Computed values

Within r2SCAN+rVV10, CsRbTl2Te2 (P-3m1, No. 164) is found to have an absolute value of the nuclear quadrupole coupling constant of rubidium of 14.6 MHz, a highest nuclear quadrupole resonance frequency of rubidium of 7.30 MHz, a principal component of the electric field gradient at the thallium site of 2.47 ×10²¹ V/m², an asymmetry parameter of the electric field gradient at Tl of 0.00, a principal component of the electric field gradient at the tellurium site of -1.81 ×10²¹ V/m² and an asymmetry parameter of the electric field gradient at Te of 0.00. Within r²SCAN, ScMgPd2Ga2 (P-3m1, No. 164) is found to have an absolute value of the nuclear quadrupole coupling constant of magnesium of 2.07 MHz, a highest nuclear quadrupole resonance frequency of magnesium of 0.620 MHz, a principal component of the electric field gradient at the palladium site of 9.07 ×10²¹ V/m², an asymmetry parameter of the electric field gradient at Pd of 0.00, an absolute value of the nuclear quadrupole coupling constant of palladium of 145 MHz and a highest nuclear quadrupole resonance frequency of palladium of 43.4 MHz. Within r²SCAN, LiSrIn (Imma, No. 74) is found to have an absolute value of the nuclear quadrupole coupling constant of strontium of 13.3 MHz, a highest nuclear quadrupole resonance frequency of strontium of 2.17 MHz, a principal component of the electric field gradient at the indium site of 10.4 ×10²¹ V/m², an asymmetry parameter of the electric field gradient at In of 0.13, an absolute value of the nuclear quadrupole coupling constant of indium of 194 MHz and a highest nuclear quadrupole resonance frequency of indium of 32.2 MHz. Within r2SCAN+U+rVV10, Cs2MnI5 (P4/mmm) is found to have an absolute value of the nuclear quadrupole coupling constant of manganese of 18.7 MHz and a highest nuclear quadrupole resonance frequency of manganese of 5.60 MHz.